Formula	Space group	Functional	Result
YHfNi	#129	r²SCAN	unit cell volume 129.0 Å³; number of atoms in the cell 6
RuPdAs	F-43m	PET-OMat-S (machine-learned potential)	unit cell volume (12 atoms) 194.0 Å³
KNa$_{2}$PS$_{4}$	#121	r²SCAN	conventional cell volume 399.2 Å³; number of formula units Z 2
Fe$_{3}$Ni$_{3}$Pd$_{2}$	#47	r²SCAN	volume of the conventional unit cell (8 atoms) 98.40 Å³; volume per atom 12.30 Å³
cubic perovskite KSnI3	Pm-3m	PBEsol	unit cell volume 227.4 Å³; number of formula units Z 1; volume per atom 45.48 Å³
Zr$_{2}$Nb$_{6}$C$_{3}$N$_{5}$	#156	PET-MAD-S 1.6 (machine-learned potential)	volume of the unit cell (16 atoms) 188.3 Å³; volume per atom 11.77 Å³
Au$_{2}$AgZn	#65	PET-OMAD-S (machine-learned potential)	conventional cell volume 128.7 Å³; number of formula units Z 2
K2WBr4Cl2	C2/m, #12	r2SCAN+U+rVV10	volume of the conventional unit cell (Z = 2) 524.3 Å³